Simulation summary

compound, symmetry, theory, result
C14H20N2O, P-1, r²SCAN+rVV10, electron effective mass for density of states calculations 4.3 m_0; CB effective density of states at 300 K 2.2e+20 cm^-3; energy separation between the two lowest conduction bands 0.01 eV; hole effective mass mp* 11 m_0; valence-band density-of-states effective mass 7.3 m_0; effective density of states in the valence band at 300 K 5e+20 cm^-3
SrTh(PO4)2, "C2, no. 5", DFT-r2SCAN, electron effective mass for density of states calculations 22 m_0; CB effective density of states at 300 K 2.7e+21 cm^-3; energy separation between the two lowest conduction bands 0.01 eV; hole effective mass mp* 2.8 m_0; valence-band density-of-states effective mass 3.0 m_0; effective density of states in the valence band at 300 K 1.3e+20 cm^-3
KScSn2Br8, "P2/m, no. 10", r²SCAN+rVV10, electron effective mass for density of states calculations 1.5 m_0; CB effective density of states at 300 K 4.8e+19 cm^-3; energy separation between the two lowest conduction bands 0.19 eV; hole effective mass mp* 1.3 m_0; valence-band density-of-states effective mass 1.9 m_0; effective density of states in the valence band at 300 K 6.8e+19 cm^-3
C15H11ClLiN3O4, "P-1, no. 2", r²SCAN+rVV10, electron effective mass for density of states calculations 4.3 m_0; CB effective density of states at 300 K 2.2e+20 cm^-3; energy separation between the two lowest conduction bands 0.04 eV; hole effective mass mp* 8.5 m_0; valence-band density-of-states effective mass 8.0 m_0; effective density of states in the valence band at 300 K 5.7e+20 cm^-3
Rb3NbF6, "P-1, no. 2", DFT-r2SCAN, electron effective mass for density of states calculations 19 m_0; CB effective density of states at 300 K 2.1e+21 cm^-3; splitting between the lowest CB and the next like-spin CB 0.53 eV; opposite-spin CB edge relative to the overall CB minimum 0.53 eV; valence-band density-of-states effective mass 28 m_0; effective density of states in the valence band at 300 K 3.7e+21 cm^-3
Tl3OBr, "P63/mmc, no. 194", r²SCAN+rVV10, electron effective mass for density of states calculations 0.85 m_0; CB effective density of states at 300 K 2e+19 cm^-3; energy separation between the two lowest conduction bands 0.31 eV; hole effective mass mp* 0.43 m_0; valence-band density-of-states effective mass 1.1 m_0; effective density of states in the valence band at 300 K 2.8e+19 cm^-3
Li2ZrSe3, "C2/m, no. 12", DFT-r2SCAN, electron effective mass for density of states calculations 0.68 m_0; CB effective density of states at 300 K 1.4e+19 cm^-3; energy separation between the two lowest conduction bands 0.39 eV; hole effective mass mp* 0.71 m_0; valence-band density-of-states effective mass 1.6 m_0; effective density of states in the valence band at 300 K 4.9e+19 cm^-3
Ce2PuS6, "Immm, no. 71", DFT-r2SCAN, electron effective mass for density of states calculations 13 m_0; CB effective density of states at 300 K 1.1e+21 cm^-3; splitting between the lowest CB and the next like-spin CB 0.00 eV; hole effective mass mp* 0.88 m_0; valence-band density-of-states effective mass 1.4 m_0; effective density of states in the valence band at 300 K 4.3e+19 cm^-3
Pr(SO4)Cl, "P21/c, no. 14", DFT-r2SCAN, electron effective mass for density of states calculations 1.5 m_0; CB effective density of states at 300 K 4.5e+19 cm^-3; energy separation between the two lowest conduction bands 0.51 eV; hole effective mass mp* 2.3 m_0; valence-band density-of-states effective mass 3.5 m_0; effective density of states in the valence band at 300 K 1.6e+20 cm^-3
K3YbV2O8, "P-3m1, no. 164", DFT-r2SCAN, electron effective mass for density of states calculations 11 m_0; CB effective density of states at 300 K 8.9e+20 cm^-3; splitting between the lowest CB and the next like-spin CB 2.45 eV; opposite-spin CB edge relative to the overall CB minimum 2.45 eV; hole effective mass mp* 18 m_0; valence-band density-of-states effective mass 14 m_0
CuFeAlO4, C2221, r²SCAN+U, electron effective mass for density of states calculations 15 m_0; CB effective density of states at 300 K 1.5e+21 cm^-3; splitting between the lowest CB and the next like-spin CB 0.01 eV; hole effective mass mp* 6.2 m_0; valence-band density-of-states effective mass 5.9 m_0; effective density of states in the valence band at 300 K 3.6e+20 cm^-3
Tl3La2HoS6, "C2/m, no. 12", r²SCAN+rVV10, electron effective mass for density of states calculations 1.5 m_0; CB effective density of states at 300 K 4.7e+19 cm^-3; energy separation between the two lowest conduction bands 0.19 eV; hole effective mass mp* 0.42 m_0; valence-band density-of-states effective mass 0.44 m_0; effective density of states in the valence band at 300 K 7.3e+18 cm^-3
C15H14INO, "P21, no. 4", r²SCAN+rVV10, electron effective mass for density of states calculations 7.1 m_0; CB effective density of states at 300 K 4.8e+20 cm^-3; energy separation between the two lowest conduction bands 0.00 eV; hole effective mass mp* 26 m_0; valence-band density-of-states effective mass 18 m_0; effective density of states in the valence band at 300 K 1.9e+21 cm^-3
K6Tl3Cl14, "P3, no. 143", r²SCAN+rVV10, electron effective mass for density of states calculations 5.7 m_0; CB effective density of states at 300 K 3.5e+20 cm^-3; splitting between the lowest CB and the next like-spin CB 0.44 eV; hole effective mass mp* 28 m_0; valence-band density-of-states effective mass 9.3 m_0; effective density of states in the valence band at 300 K 7.1e+20 cm^-3
MgV2O5, "Cmcm, no. 63", r²SCAN+U, electron effective mass for density of states calculations 8.6 m_0; CB effective density of states at 300 K 6.3e+20 cm^-3; splitting between the lowest CB and the next like-spin CB 0.00 eV; hole effective mass mp* 11 m_0; valence-band density-of-states effective mass 19 m_0; effective density of states in the valence band at 300 K 2e+21 cm^-3
Cs2Ni2PtSe4, Fmmm, r²SCAN+rVV10, electron effective mass for density of states calculations 6.0 m_0; CB effective density of states at 300 K 3.7e+20 cm^-3; energy separation between the two lowest conduction bands 0.14 eV; hole effective mass mp* 1.9 m_0; valence-band density-of-states effective mass 5.0 m_0; effective density of states in the valence band at 300 K 2.8e+20 cm^-3
K3OsN3, "Cmcm, no. 63", DFT-r2SCAN, electron effective mass for density of states calculations 7.5 m_0; CB effective density of states at 300 K 5.1e+20 cm^-3; energy separation between the two lowest conduction bands 0.00 eV; hole effective mass mp* 4.6 m_0; valence-band density-of-states effective mass 4.0 m_0; effective density of states in the valence band at 300 K 2e+20 cm^-3
C17H15ClO, "P-1, no. 2", r²SCAN+rVV10, electron effective mass for density of states calculations 5.9 m_0; CB effective density of states at 300 K 3.6e+20 cm^-3; energy separation between the two lowest conduction bands 0.38 eV; hole effective mass mp* 4.7 m_0; valence-band density-of-states effective mass 5.8 m_0; effective density of states in the valence band at 300 K 3.5e+20 cm^-3
K2GeSe2S, "C2/m, no. 12", r²SCAN+rVV10, electron effective mass for density of states calculations 1.0 m_0; CB effective density of states at 300 K 2.7e+19 cm^-3; energy separation between the two lowest conduction bands 0.75 eV; hole effective mass mp* 2.2 m_0; valence-band density-of-states effective mass 4.6 m_0; effective density of states in the valence band at 300 K 2.5e+20 cm^-3
Li2MgMnBr6, "R3, no. 146", r²SCAN+U, electron effective mass for density of states calculations 2.8 m_0; CB effective density of states at 300 K 1.2e+20 cm^-3; splitting between the lowest CB and the next like-spin CB 0.03 eV; hole effective mass mp* 7.6 m_0; valence-band density-of-states effective mass 12 m_0; effective density of states in the valence band at 300 K 1e+21 cm^-3
Tl3Zn2VF9, P-3m1, r²SCAN+U, electron effective mass for density of states calculations 0.70 m_0; CB effective density of states at 300 K 1.5e+19 cm^-3; splitting between the lowest CB and the next like-spin CB 1.12 eV; opposite-spin CB edge relative to the overall CB minimum 0.09 eV; valence-band density-of-states effective mass 35 m_0; effective density of states in the valence band at 300 K 5.1e+21 cm^-3
C4H4O3N2, "P-1, no. 2", r²SCAN+rVV10, electron effective mass for density of states calculations 3.5 m_0; CB effective density of states at 300 K 1.6e+20 cm^-3; energy separation between the two lowest conduction bands 0.71 eV; hole effective mass mp* 5.8 m_0; valence-band density-of-states effective mass 8.8 m_0; effective density of states in the valence band at 300 K 6.5e+20 cm^-3
PbMgMnCl6, "P-31c, no. 163", r²SCAN+U+rVV10, electron effective mass for density of states calculations 2.1 m_0; CB effective density of states at 300 K 7.6e+19 cm^-3; splitting between the lowest CB and the next like-spin CB 0.08 eV; hole effective mass mp* 2.5 m_0; valence-band density-of-states effective mass 3.2 m_0; effective density of states in the valence band at 300 K 1.4e+20 cm^-3
Cs3Rb2PuF9, "P-3m1, no. 164", DFT-r2SCAN, electron effective mass for density of states calculations 19 m_0; CB effective density of states at 300 K 2.1e+21 cm^-3; splitting between the lowest CB and the next like-spin CB 0.69 eV; opposite-spin CB edge relative to the overall CB minimum 0.94 eV; valence-band density-of-states effective mass 20 m_0; effective density of states in the valence band at 300 K 2.2e+21 cm^-3
KCo2SbCl8, "R-3, no. 148", r²SCAN+U+rVV10, electron effective mass for density of states calculations 16 m_0; CB effective density of states at 300 K 1.6e+21 cm^-3; splitting between the lowest CB and the next like-spin CB 0.18 eV; hole effective mass mp* 7.2 m_0; valence-band density-of-states effective mass 11 m_0; effective density of states in the valence band at 300 K 8.7e+20 cm^-3
Sr2SeS, "R3m, no. 160", r²SCAN+rVV10, electron effective mass for density of states calculations 1.3 m_0; CB effective density of states at 300 K 3.9e+19 cm^-3; energy separation between the two lowest conduction bands 1.81 eV; hole effective mass mp* 1.3 m_0; valence-band density-of-states effective mass 2.6 m_0; effective density of states in the valence band at 300 K 1e+20 cm^-3
SrRuF5, "C2/c, no. 15", DFT-r2SCAN, electron effective mass for density of states calculations 20 m_0; CB effective density of states at 300 K 2.2e+21 cm^-3; splitting between the lowest CB and the next like-spin CB 0.46 eV; hole effective mass mp* 6.8 m_0; valence-band density-of-states effective mass 15 m_0; effective density of states in the valence band at 300 K 1.5e+21 cm^-3
Na8Si7O18, "R-3m, no. 166", DFT-r2SCAN, electron effective mass for density of states calculations 0.47 m_0; CB effective density of states at 300 K 8e+18 cm^-3; energy separation between the two lowest conduction bands 2.19 eV; hole effective mass mp* 7.6 m_0; valence-band density-of-states effective mass 14 m_0; effective density of states in the valence band at 300 K 1.4e+21 cm^-3
Rb2SrNp2O7, "I4/mmm, no. 139", DFT-r2SCAN, electron effective mass for density of states calculations 5.3 m_0; CB effective density of states at 300 K 3e+20 cm^-3; splitting between the lowest CB and the next like-spin CB 0.00 eV; hole effective mass mp* 3.0 m_0; valence-band density-of-states effective mass 3.6 m_0; effective density of states in the valence band at 300 K 1.7e+20 cm^-3
Na5MnI8, "Cmmm, no. 65", r²SCAN+U+rVV10, electron effective mass for density of states calculations 4.3 m_0; CB effective density of states at 300 K 2.3e+20 cm^-3; splitting between the lowest CB and the next like-spin CB 4.25 eV; opposite-spin CB edge relative to the overall CB minimum 3.01 eV; hole effective mass mp* 7.5 m_0; valence-band density-of-states effective mass 5.9 m_0
C12H24Ca2N6NiO24, "P-1, no. 2", r²SCAN+U+rVV10, electron effective mass for density of states calculations 10 m_0; CB effective density of states at 300 K 8.1e+20 cm^-3; splitting between the lowest CB and the next like-spin CB 0.07 eV; opposite-spin CB edge relative to the overall CB minimum 0.02 eV; hole effective mass mp* 39 m_0; valence-band density-of-states effective mass 8.0 m_0
CsSrTaO4, P21/m, DFT-r2SCAN, electron effective mass for density of states calculations 0.54 m_0; CB effective density of states at 300 K 1e+19 cm^-3; energy separation between the two lowest conduction bands 1.11 eV; hole effective mass mp* 5.9 m_0; valence-band density-of-states effective mass 11 m_0; effective density of states in the valence band at 300 K 9.1e+20 cm^-3